{"formula": "In3Y2Sr", "sg": "P4/mmm", "xc": "r2SCAN", "ΔHf [eV per atom]": -0.58}
{"formula": "Ga3ZnSr3Si2", "sg": "P-62m", "xc": "PBEsol+D3(BJ)", "ΔHf [eV per atom]": -0.41}